Calculated properties

* vacancy-ordered double perovskite cesium hexachlorotungstate(IV) in No. 225: PBEsol unit cell volume 1036 Å³, number of formula units Z 4, volume per atom 28.78 Å³
* ZrSr2GeO6 in No. 225: MACE-MPA-0 (machine-learned potential) unit cell volume (Z = 4) 514.6 Å³